Simulation summary

Formula & Symmetry & Case & Theory & Remark & Formation energy with Fermi level in mid gap [eV] \\
\hline
Ag3NSeO3 & R3c & Sr on Ag's site, in equilibrium with the phases into which the crystal would decompose & r²SCAN with HSE06 band edges & - & 1.53 \\
tetragonal P$_{2}$S$_{8}$Zn$_{3}$ & P$\bar{4}$n2, #118 & vacancy on the zinc sublattice (VZn), 2a site (0, 0, 0), most favorable growth conditions for the defect & r²SCAN with HSE06 band edges & further charges may be stable & 0.00 \\
chalcopyrite As$_{2}$BeSn & I$\bar{4}$2d, #122 & native tin interstitial (Sn$_{\mathrm{i}}$), optimal growth conditions for forming the defect & r²SCAN with HSE06 band edges & further charges may be stable & 4.24 \\
rhombohedral N$_{3}$ScW & R3c, #161 & magnesium incorporated on the scandium sublattice (MgSc), assuming phase equilibrium with the bulk decomposition products & r²SCAN with HSE06 band edges & - & 1.55 \\
MgPt3O6 & Cmmm & O vacancy, site 8p at 0.21 0.37 0, in equilibrium with the phases into which the crystal would decompose & r²SCAN with HSE06 band edges & - & 1.18 \\
9R-BaO$_{3}$Si & - & cobalt incorporated on the silicon sublattice (CoSi), Wyckoff position 6c at (0, 0, 0.38), growth conditions giving the defect its lowest formation energy & r²SCAN with HSE06 band edges & Its formation energy is below zero at every Fermi level, so either the crystal takes up this defect in bulk, or a competing phase that would limit it isn't listed & -2.44 \\
RbYS2 & R-3m & Ba on Rb's site, in the growth that favours it most & r²SCAN+rVV10 with HSE06 band edges & - & -0.92 \\
2-MnP$_{4}$ & - & nitrogen incorporated on the phosphorus sublattice (NP), Wyckoff position 2i (0.4, 0.3, 0.96), at the chemical potential limit that most favours the defect & r²SCAN with HSE06 band edges & - & 2.29 \\
monoclinic Ca$_{5}$S$_{6}$Sr & C2/m, #12 & vacancy on the strontium sublattice (VSr), optimal growth conditions for forming the defect & r²SCAN with HSE06 band edges & - & 1.04 \\
rhombohedral Ba$_{2}$NdO$_{6}$Sb & R$\bar{3}$, #148 & zirconium incorporated on the neodymium sublattice (ZrNd), optimal growth conditions for forming the defect & r²SCAN with HSE06 band edges & further charges may be stable & 0.00 \\
Ba2GeO4 & P21/c & O vacancy, site 4e at 0.15 0.18 0.14, in the growth that favours it most & r²SCAN with HSE06 band edges & further charges may be stable & 0.40 \\
monoclinic K$_{3}$NaO$_{6}$Th$_{2}$ & C2/c, #15 & potassium on the sodium site (KNa), optimal growth conditions for forming the defect & r²SCAN with HSE06 band edges & - & 0.24 \\
triclinic Al$_{17}$N$_{3}$O$_{21}$ & P1, #1 & native nitrogen interstitial (N$_{\mathrm{i}}$), optimal growth conditions for forming the defect & r²SCAN with HSE06 band edges & further charges may be stable & 5.82 \\
orthorhombic ClOSc & Pmmn, #59 & chlorine on the oxygen site (ClO), optimal growth conditions for forming the defect & r²SCAN+rVV10 with HSE06 band edges & further charges may be stable & 0.22 \\
orthorhombic ordered CdTe$_{0.25}$Se$_{0.75}$ & Pmm2, #25 & fluorine incorporated on the tellurium sublattice (FTe), optimal growth conditions for forming the defect & r²SCAN+rVV10 with HSE06 band edges & further charges may be stable & 0.90 \\
Zr3GeO8 & I-42m & Zr vacancy, site 4d at 0 0.5 0.25, in the growth that favours it most & r²SCAN with HSE06 band edges & - & 2.86 \\